First-principles data

Crystal, Symmetry, Method, Result
SnZn₂O₃, "I4/mmm, #139", SevenNet-0 (machine-learned potential), cell volume V (Z = 2) 152.2 Å³; volume per atom 12.69 Å³
Na2CO3, C2/m, PBE, cell volume V (24 atoms) 287.4 Å³; volume per atom 11.97 Å³
CuAu₂Al₂, "Pmmn, #59", r2SCAN, cell volume V 167.3 Å³; number of formula units Z 2; volume per atom 16.73 Å³
Fe₂SSe, "P4mm, #99", rev-vdW-DF2, cell volume V 67.98 Å³; number of formula units Z 1
Ba6Ge25, P4132, BLYP, cell volume V 3541 Å³; number of formula units Z 4; volume per atom 28.56 Å³
Fe₂Co₃NiGaSi, "R3m, #160", r2SCAN, "cell volume V (hexagonal axes, 24 atoms) 272.9 Å³"
TaAlC₂, "I4̄2d, #122", r2SCAN, cell volume V (16 atoms) 211.4 Å³
La₄ZrN₅, "I4/m, #87", HSE06, cell volume V 336.2 Å³; number of atoms in the cell 20
cubic perovskite CsCdBr₃, "Pm3̄m, #221", LDA, cell volume V 159.8 Å³; number of formula units Z 1
K₂BiPb₃, "R3̄m, #166", SevenNet-l3i5 (machine-learned potential), "cell volume V (hexagonal axes, 18 atoms) 664.0 Å³"
cubic CeO₂, -, HSE06+D3, cell volume V (12 atoms) 153.6 Å³
K2ClBr, R-3m, BLYP, cell volume V (hexagonal axes) 439.1 Å³; number of formula units Z 3
Sc₄GaN₅, "C2/m, #12", PBE, cell volume V 224.6 Å³; number of formula units Z 2
Ti₃NbAl₄, "C2/m, #12", HISS, cell volume V (16 atoms) 257.2 Å³
Hg4ZnSe2Te3, R3m, BEEF-vdW, cell volume V (hexagonal axes) 1023 Å³; number of formula units Z 3
AlZr3, P63/mmc, r2SCAN+SOC, cell volume V 168.6 Å³; number of formula units Z 2